Task: estimate the r2SCAN result for La12ZnSi5 in Immm.
Answer: bare conduction-electron plasma energy Ep 1.69 eV, minimum Drude plasma frequency over polarization directions 1.44 eV, lowest plasmon excitation energy 12.25 eV, plasmonic FOM (−Re ε/Im ε) at 633 nm 0.13, solar absorptivity of the opaque material 41 % and T_vis of a 10 nm film 23 %

Task: estimate the r2SCAN+rVV10 result for LaRh4Bi12 in Im-3.
Answer: bare conduction-electron plasma energy Ep 2.47 eV, lowest plasmon excitation energy 14.35 eV, plasmonic FOM (−Re ε/Im ε) at 633 nm 0.12, solar absorptivity of the opaque material 38 %, T_vis of a 10 nm film 16 % and average interband ε₂ between 800 and 2500 nm 40

Task: estimate the r2SCAN result for TiNbP in Pnma.
Answer: bare conduction-electron plasma energy Ep 3.23 eV, minimum Drude plasma frequency over polarization directions 2.92 eV, lowest plasmon excitation energy 20.51 eV, solar absorptivity of the opaque material 43 %, T_vis of a 10 nm film 19 % and spectral width of the indefinite-permittivity range 0.00 eV

Q: What does r2SCAN give for CaNi2Al3 in P6/mmm?
A: The bare conduction-electron plasma energy Ep is 4.05 eV, the minimum Drude plasma frequency over polarization directions is 3.28 eV, the lowest plasmon excitation energy is 14.83 eV, the plasmonic FOM (−Re ε/Im ε) at 633 nm is 0.65, the solar absorptivity of the opaque material is 35 % and the T_vis of a 10 nm film is 39 %.

Task: estimate the r2SCAN result for Sc6Ni2Pt in Immm.
Answer: bare conduction-electron plasma energy Ep 1.70 eV, minimum Drude plasma frequency over polarization directions 1.49 eV, lowest plasmon excitation energy 12.42 eV, plasmonic FOM (−Re ε/Im ε) at 633 nm 0.12, solar absorptivity of the opaque material 44 % and T_vis of a 10 nm film 26 %

Q: What does r2SCAN give for TiIrPt2 in P4/mmm?
A: The bare conduction-electron plasma energy Ep is 4.61 eV, the minimum Drude plasma frequency over polarization directions is 4.37 eV, the solar absorptivity of the opaque material is 38 %, the T_vis of a 10 nm film is 8 %, the spectral width of the indefinite-permittivity range is 0.00 eV and the average interband ε₂ between 800 and 2500 nm is 30.

Q: What does r2SCAN give for YCuZn6 in R-3m?
A: The bare conduction-electron plasma energy Ep is 5.57 eV, the minimum Drude plasma frequency over polarization directions is 4.03 eV, the lowest plasmon excitation energy is 13.30 eV, the plasmonic FOM (−Re ε/Im ε) at 633 nm is 0.61, the solar absorptivity of the opaque material is 30 % and the T_vis of a 10 nm film is 28 %.

Task: estimate the r2SCAN+U result for Cu3MgFe2O8 in R-3m.
Answer: bare conduction-electron plasma energy Ep 1.46 eV, minimum Drude plasma frequency over polarization directions 1.29 eV, solar absorptivity of the opaque material 74 %, T_vis of a 10 nm film 56 % and average interband ε₂ between 800 and 2500 nm 3.6

Q: What does r2SCAN+rVV10 give for Ba2Sn2As2P in C2/m?
A: The bare conduction-electron plasma energy Ep is 2.06 eV, the minimum Drude plasma frequency over polarization directions is 1.07 eV, the lowest plasmon excitation energy is 11.49 eV, the solar absorptivity of the opaque material is 61 %, the T_vis of a 10 nm film is 33 % and the spectral width of the indefinite-permittivity range is 0.22 eV.

Q: What does r2SCAN give for BaAu4As3 in P4/mmm?
A: The bare conduction-electron plasma energy Ep is 3.63 eV, the minimum Drude plasma frequency over polarization directions is 3.26 eV, the lowest plasmon excitation energy is 12.83 eV, the solar absorptivity of the opaque material is 46 %, the T_vis of a 10 nm film is 23 % and the spectral width of the indefinite-permittivity range is 0.00 eV.

Q: What does r2SCAN give for Sc2AuZn in Fm-3m?
A: The bare conduction-electron plasma energy Ep is 4.79 eV, the lowest plasmon excitation energy is 12.72 eV, the solar absorptivity of the opaque material is 47 %, the T_vis of a 10 nm film is 43 % and the average interband ε₂ between 800 and 2500 nm is 16.

Q: What does r2SCAN give for Y3Mg3Au2Zn in P-62m?
A: The bare conduction-electron plasma energy Ep is 3.72 eV, the minimum Drude plasma frequency over polarization directions is 2.77 eV, the lowest plasmon excitation energy is 12.29 eV, the plasmonic FOM (−Re ε/Im ε) at 633 nm is 0.57, the solar absorptivity of the opaque material is 34 % and the T_vis of a 10 nm film is 28 %.

Q: What does r2SCAN give for Ca2Pd2Pt6P in Amm2?
A: The bare conduction-electron plasma energy Ep is 3.53 eV, the minimum Drude plasma frequency over polarization directions is 2.27 eV, the plasmonic FOM (−Re ε/Im ε) at 633 nm is 0.37, the solar absorptivity of the opaque material is 37 %, the T_vis of a 10 nm film is 23 % and the spectral width of the indefinite-permittivity range is 0.00 eV.

Q: What does r2SCAN give for Sc4Mg3Ni in P4/mmm?
A: The bare conduction-electron plasma energy Ep is 3.87 eV, the minimum Drude plasma frequency over polarization directions is 2.58 eV, the lowest plasmon excitation energy is 12.32 eV, the plasmonic FOM (−Re ε/Im ε) at 633 nm is 0.39, the solar absorptivity of the opaque material is 40 % and the T_vis of a 10 nm film is 36 %.

Task: estimate the r2SCAN result for Sr5Al6 in P-6m2.
Answer: bare conduction-electron plasma energy Ep 2.43 eV, lowest plasmon excitation energy 11.07 eV, plasmonic FOM (−Re ε/Im ε) at 633 nm 0.05, solar absorptivity of the opaque material 44 %, T_vis of a 10 nm film 29 % and spectral width of the indefinite-permittivity range 0.00 eV

Q: What does r2SCAN give for La6RhIr2Au in R3?
A: The bare conduction-electron plasma energy Ep is 1.88 eV, the lowest plasmon excitation energy is 10.99 eV, the solar absorptivity of the opaque material is 47 %, the T_vis of a 10 nm film is 35 %, the spectral width of the indefinite-permittivity range is 0.00 eV and the average interband ε₂ between 800 and 2500 nm is 36.

Q: What does r2SCAN give for Ti2TcRu in Fm-3m?
A: The bare conduction-electron plasma energy Ep is 6.37 eV, the lowest plasmon excitation energy is 10.92 eV, the solar absorptivity of the opaque material is 41 %, the T_vis of a 10 nm film is 9 % and the average interband ε₂ between 800 and 2500 nm is 13.

Task: estimate the r2SCAN result for Mn3ZnGa2 in P4/mmm.
Answer: bare conduction-electron plasma energy Ep 4.39 eV, minimum Drude plasma frequency over polarization directions 3.75 eV, lowest plasmon excitation energy 15.52 eV, solar absorptivity of the opaque material 44 %, T_vis of a 10 nm film 24 % and spectral width of the indefinite-permittivity range 0.00 eV

Q: What does r2SCAN give for MgNi5Al4 in P4/mmm?
A: The bare conduction-electron plasma energy Ep is 6.34 eV, the minimum Drude plasma frequency over polarization directions is 5.76 eV, the lowest plasmon excitation energy is 17.60 eV, the plasmonic FOM (−Re ε/Im ε) at 633 nm is 0.15, the solar absorptivity of the opaque material is 37 % and the T_vis of a 10 nm film is 41 %.

Task: estimate the r2SCAN result for Ag6Au5In in Immm.
Answer: bare conduction-electron plasma energy Ep 7.92 eV, minimum Drude plasma frequency over polarization directions 7.09 eV, plasmonic FOM (−Re ε/Im ε) at 633 nm 3.1, solar absorptivity of the opaque material 16 %, T_vis of a 10 nm film 45 % and spectral width of the indefinite-permittivity range 0.00 eV

Task: estimate the r2SCAN result for BaPd5Si3 in Cmcm.
Answer: bare conduction-electron plasma energy Ep 3.24 eV, minimum Drude plasma frequency over polarization directions 2.92 eV, lowest plasmon excitation energy 15.09 eV, plasmonic FOM (−Re ε/Im ε) at 633 nm 0.23, solar absorptivity of the opaque material 42 % and T_vis of a 10 nm film 30 %

Task: estimate the r2SCAN result for PrMn2Si2 in I4/mmm.
Answer: bare conduction-electron plasma energy Ep 2.45 eV, minimum Drude plasma frequency over polarization directions 2.23 eV, lowest plasmon excitation energy 15.30 eV, solar absorptivity of the opaque material 52 %, T_vis of a 10 nm film 21 % and spectral width of the indefinite-permittivity range 0.00 eV

Q: What does r2SCAN give for Cu5Au5Zn2 in C2/m?
A: The bare conduction-electron plasma energy Ep is 7.24 eV, the minimum Drude plasma frequency over polarization directions is 6.67 eV, the plasmonic FOM (−Re ε/Im ε) at 633 nm is 2.2, the solar absorptivity of the opaque material is 21 %, the T_vis of a 10 nm film is 45 % and the spectral width of the indefinite-permittivity range is 0.00 eV.

Task: estimate the r2SCAN result for Cu5SnAs in P4/mmm.
Answer: bare conduction-electron plasma energy Ep 5.86 eV, minimum Drude plasma frequency over polarization directions 5.66 eV, lowest plasmon excitation energy 14.81 eV, solar absorptivity of the opaque material 40 %, T_vis of a 10 nm film 31 % and spectral width of the indefinite-permittivity range 0.00 eV

Task: estimate the r2SCAN result for CaZr4S8 in R-3m.
Answer: bare conduction-electron plasma energy Ep 2.88 eV, minimum Drude plasma frequency over polarization directions 1.29 eV, lowest plasmon excitation energy 1.35 eV, above-plasmon transparency window width 0.88 eV, solar absorptivity of the opaque material 68 % and T_vis of a 10 nm film 74 %

Task: estimate the r2SCAN+U result for CaCu3Ni4O12 in Im-3.
Answer: bare conduction-electron plasma energy Ep 2.68 eV, solar absorptivity of the opaque material 59 %, T_vis of a 10 nm film 52 % and average interband ε₂ between 800 and 2500 nm 16

Q: What does r2SCAN give for Ag2Pd14Te9 in I4/m?
A: The bare conduction-electron plasma energy Ep is 2.32 eV, the minimum Drude plasma frequency over polarization directions is 1.95 eV, the plasmonic FOM (−Re ε/Im ε) at 633 nm is 0.43, the solar absorptivity of the opaque material is 40 %, the T_vis of a 10 nm film is 31 % and the average interband ε₂ between 800 and 2500 nm is 45.

Task: estimate the r2SCAN+rVV10 result for CaCrC in P4/nmm.
Answer: bare conduction-electron plasma energy Ep 2.72 eV, minimum Drude plasma frequency over polarization directions 1.54 eV, lowest plasmon excitation energy 11.02 eV, solar absorptivity of the opaque material 53 %, T_vis of a 10 nm film 38 % and spectral width of the indefinite-permittivity range 0.00 eV

Task: estimate the r2SCAN result for W4Mo3Cr in P4/mmm.
Answer: bare conduction-electron plasma energy Ep 6.08 eV, minimum Drude plasma frequency over polarization directions 5.66 eV, lowest plasmon excitation energy 15.74 eV, solar absorptivity of the opaque material 36 %, T_vis of a 10 nm film 17 % and spectral width of the indefinite-permittivity range 0.00 eV

Q: What does r2SCAN give for Ba6Mg5Zn in Cmmm?
A: The bare conduction-electron plasma energy Ep is 3.47 eV, the minimum Drude plasma frequency over polarization directions is 3.13 eV, the lowest plasmon excitation energy is 7.78 eV, the plasmonic FOM (−Re ε/Im ε) at 633 nm is 0.12, the solar absorptivity of the opaque material is 41 % and the T_vis of a 10 nm film is 36 %.

Task: estimate the r2SCAN result for ScPd6In8 in R-3.
Answer: bare conduction-electron plasma energy Ep 4.12 eV, lowest plasmon excitation energy 12.10 eV, solar absorptivity of the opaque material 40 %, T_vis of a 10 nm film 17 %, spectral width of the indefinite-permittivity range 0.00 eV and average interband ε₂ between 800 and 2500 nm 29

Q: What does r2SCAN give for Zr3Cu in P4/mmm?
A: The bare conduction-electron plasma energy Ep is 3.46 eV, the minimum Drude plasma frequency over polarization directions is 2.92 eV, the lowest plasmon excitation energy is 16.18 eV, the plasmonic FOM (−Re ε/Im ε) at 633 nm is 0.42, the solar absorptivity of the opaque material is 36 % and the T_vis of a 10 nm film is 23 %.